Simulation summary

## K₂WO₄ in C2/m
PBE+U results
unit cell volume (28 atoms): 543.5 Å³

## C₁₂H₉NOS₂ in P2₁/c
r²SCAN+D3(BJ) results
remark: doubtful: the cell isn't fully relaxed
conventional cell volume: 1074 Å³
number of atoms in the cell: 100

## FePd2Se2 in Ibam
PET-OMat-S (machine-learned potential) results
volume of the unit cell (Z = 4): 323.0 Å³
volume per atom: 16.15 Å³

## MnFePtNi₉ in P3m1
DFT (PBEsol) results
volume of the conventional unit cell: 132.9 Å³
number of formula units Z: 1

## AsOBr in P2₁/m
r²SCAN+rVV10 results
cell volume: 130.1 Å³
number of atoms in the cell: 6

## Bi2TeS in R3m
OFR2 results
unit-cell volume (hexagonal axes): 334.2 Å³
number of formula units Z: 3

## SiH₃Cl in Cmc2₁
HSE06+D3 results
unit cell volume: 330.0 Å³
number of formula units Z: 4

## Ag₅ZnP in P4/mmm
BEEF-vdW results
volume of the unit cell: 130.5 Å³
number of atoms in the cell: 7
volume per atom: 18.65 Å³

## rutile IrO₂
DFT (r2SCAN) results
cell volume V: 63.67 Å³
number of atoms in the cell: 6

## Sr₂PtCu in P6₃/mmc
hybrid DFT (HSE06) results
unit cell volume (8 atoms): 261.9 Å³

## SrFe₂TeO₆ in Cmc2₁
DFT (r2SCAN) results
unit cell volume (Z = 4): 526.0 Å³

## Cu₂ZrP₂ in P3̄m1
r²SCAN+SOC results
unit-cell volume: 77.02 Å³
number of formula units Z: 1
volume per atom: 15.40 Å³

## CaCrF₆ in R3̄
DFT (r2SCAN) results
cell volume V (hexagonal axes): 343.4 Å³
number of atoms in the cell: 24
volume per atom: 14.31 Å³

## CaPbTe₂ in I4₁/amd
r²SCAN+rVV10 results
cell volume (Z = 4): 533.8 Å³
volume per atom: 33.36 Å³

## Ba₂Pt₂Al in C2/c
DFT (r2SCAN) results
unit cell volume: 524.0 Å³
number of atoms in the cell: 20
volume per atom: 26.20 Å³

## alpha-MgCl₂
HSE06+D3 results
cell volume V (hexagonal axes, Z = 3): 205.8 Å³
volume per atom: 22.87 Å³

## Pd5Au in P4/mmm
PET-OMat-S (machine-learned potential) results
unit cell volume: 94.44 Å³
number of atoms in the cell: 6

## CoNi₃ in I4/mmm
MEAM (force field) results
volume of the conventional unit cell (16 atoms): 175.8 Å³

## W2MoReSe8 in P3m1
PBE+D3(BJ) results
unit cell volume (Z = 1): 235.1 Å³

## Sn₂TiTe₆ in P3̄m1
BEEF-vdW results
unit cell volume (9 atoms): 294.8 Å³

## YAlO₃ perovskite
hybrid DFT (HSE06) results
unit cell volume (Z = 4): 202.6 Å³

## SbI₃ in P6₃
DFT-LDA results
remark: doubtful
cell volume V (Z = 2): 300.9 Å³

## LaCu₄Al₂ in I4/mmm
DFT (r2SCAN) results
unit cell volume (Z = 2): 219.5 Å³
volume per atom: 15.68 Å³

## CsLi₂F₃ in P4/mmm
DFT (r2SCAN) results
cell volume V: 250.2 Å³
number of formula units Z: 3

## rutile PtO2 in P42/mnm
DFT (PBE) results
volume of the conventional unit cell: 68.40 Å³
number of formula units Z: 2

## GeSn₄C in Cm
PET-MAD-S 1.6 (machine-learned potential) results
cell volume V: 306.9 Å³
number of atoms in the cell: 12

## Y2PdAuAl4 in Amm2
DFT (PBEsol) results
cell volume: 299.8 Å³
number of formula units Z: 2

## RbHgTlCl₆ in P312
hybrid DFT (HSE06) results
conventional cell volume (Z = 1): 299.8 Å³

## PbGe in P6₃mc
rVV10 results
unit cell volume (4 atoms): 138.0 Å³

## Pt₁₅RuAsS₁₅ in P1
DFT (r2SCAN) results
cell volume V: 554.9 Å³
number of formula units Z: 1

## Fe₃NiSi₂ in Amm2
DFT (PBEsol) results
unit cell volume (12 atoms): 127.3 Å³
volume per atom: 10.61 Å³

## ScPtSn in P6̄2m
DFT (r2SCAN) results
conventional cell volume (Z = 3): 175.8 Å³